{"compound": "ScRhGe(0 1 0) surface", "space_group": "Pnma, no. 62", "system": "t_film = 4.1 Å", "method": "r²SCAN", "average nearest-neighbor distance [Å]": 2.489, "slab thickness between the outermost nuclei [Å]": 2.822, "smallest interatomic separation [Å]": 2.479}